Computed values

| compound | space group | system | theory | remark | result | measured |
|---|---|---|---|---|---|---|
| NbTiHfN<sub>3</sub> | #156 | S at the N position (next to 3 Hf and 3 Nb), 1 in 27 | SCAN+rVV10 | doubtful: the result may have an error that comes from the set-up or the analysis | density of states within about 0.4 eV of the Fermi level 0.389 states/eV per atom | - |
| Ca3Al2Si3O12 | Ia-3d | - | HSE | - | static permittivity 8.8 | static permittivity 7.6 (grossularite garnet) |
| In<sub>3</sub>ZrHf<sub>2</sub> | #65 | - | r²SCAN | - | absorption of a small sphere in water (400 to 700 nm) 14 μm²/μm³; absorption of a small sphere in water (700 to 1350 nm) 6.8 μm²/μm³ | - |
| La3PTe2 | C2/c | - | r²SCAN+rVV10 | - | states at Fermi level with spin-orbit coupling 0.48 per eV per atom | - |
| TiSc<sub>2</sub>FeO<sub>6</sub> | #1 | - | HSE | - | sizes of the largest moments within atomic spheres (Fe) 3.39 μB | - |
| Sc4Ru2CuIn | R-3m | - | r²SCAN | - | absorption of a small sphere in water (400 to 700 nm) 16 μm²/μm³; absorption of a small sphere in water (700 to 1350 nm) 8.4 μm²/μm³ | - |
| NiCoCaSi<sub>2</sub> | #82 | - | r²SCAN | - | volume 15.0 Å³/atom | - |
| Ga<sub>11</sub>ScCu<sub>8</sub>Rb<sub>4</sub>O<sub>24</sub> | #10 | - | HSE | - | theoretical band gap 2.64 eV | - |